Simulation summary

Within DFT-PBEsol, PbSnZn2Te4 in P3m1 is found to have a cell volume V of 277.6 Å³ and a number of formula units Z of 1.

Within DFT (LDA), barium disulfide in C2/c, monoclinic is found to have a unit cell volume (12 atoms) of 327.5 Å³.

Within r²SCAN+rVV10, H2Rb2SeTe in Pm, monoclinic is found to have a conventional cell volume of 162.3 Å³ and a number of formula units Z of 1.

ordered Ga0.5Al0.5N in P3m1, trigonal was studied in SevenNet-l3i5+D3(BJ) (machine-learned potential), where its volume of the conventional unit cell (4 atoms) equals 43.74 Å³.

Co4Fe3Ni5 in P4/mmm, tetragonal was studied in EAM (force field), where its unit cell volume equals 134.0 Å³ and its number of atoms in the cell equals 12.

Within DFT-r2SCAN, Cs2PbBr4 in I4/mmm is found to have a conventional cell volume of 635.9 Å³ and a number of formula units Z of 2.

Within DFT-r2SCAN, BaBi2O2F4 in I4/mmm is found to have a unit cell volume of 296.5 Å³, a number of atoms in the cell of 18 and a volume per atom of 16.47 Å³.

Within DFT-r2SCAN, Cs2CaH4 in I4/mmm is found to have a cell volume of 326.8 Å³ and a number of atoms in the cell of 14.

LiO6SbTi2 in R3, rhombohedral was studied in DFT-r2SCAN, where its unit cell volume (hexagonal axes) equals 344.4 Å³, its number of formula units Z equals 3 and its volume per atom equals 11.48 Å³.

Within r²SCAN+rVV10, F7InTe in P-1, triclinic is found to have a volume of the unit cell of 273.4 Å³ and a number of formula units Z of 2.

Ir3La7 in P63mc, hexagonal was studied in DFT-PBE, where its volume of the unit cell equals 595.4 Å³ and its number of formula units Z equals 2.

Mn2CoGe in F-43m was studied in r²SCAN-L (remark: doubtful), where its unit cell volume (Z = 4) equals 188.5 Å³.

Cd4Mg2SeS5 in P3m1 was studied in DFT (LDA), where its volume of the conventional unit cell equals 288.8 Å³, its number of atoms in the cell equals 12 and its volume per atom equals 24.07 Å³.

Within PET-OMat-S (machine-learned potential), FeLa2OsSi4 in Amm2, orthorhombic is found to have a volume of the unit cell of 299.4 Å³ and a number of atoms in the cell of 16.

Within r²SCAN+U, CeLaNa2O12Ti4 in C2, monoclinic is found to have a unit cell volume (40 atoms) of 459.2 Å³.

AlInN2O2Zn2 in Pc, monoclinic was studied in DFT-r2SCAN, where its volume of the unit cell equals 198.2 Å³ and its number of atoms in the cell equals 16.

Within r²SCAN+U, CsFeO2 in Ima2, orthorhombic is found to have a conventional cell volume of 902.9 Å³, a number of formula units Z of 12 and a volume per atom of 18.81 Å³.

Within DFT-r2SCAN, Ir2MgTa in P4/mmm, tetragonal is found to have a unit cell volume (4 atoms) of 62.83 Å³ and a volume per atom of 15.71 Å³.

Within WC, Al2LiNi in Fm-3m, cubic is found to have a cell volume (16 atoms) of 200.5 Å³.

BrOTh in R-3m, rhombohedral was studied in r²SCAN+rVV10, where its conventional cell volume (hexagonal axes, 18 atoms) equals 425.9 Å³ and its volume per atom equals 23.66 Å³.

Within N12, Zr3MoZn2 in Cmmm is found to have a conventional cell volume (Z = 2) of 219.3 Å³.

Within SevenNet-l3i5+D3(BJ) (machine-learned potential), F18GeSn2Sr3 in R32, rhombohedral is found to have a unit cell volume (hexagonal axes) of 1197 Å³, a number of atoms in the cell of 72 and a volume per atom of 16.62 Å³.

Within DFT-r2SCAN, GaMn6Rh5 in Cmmm, orthorhombic is found to have a unit cell volume of 330.7 Å³ and a number of atoms in the cell of 24.

Within DFT-r2SCAN, AlC2Cr4Ga in P-6m2, hexagonal is found to have a cell volume V (8 atoms) of 90.40 Å³.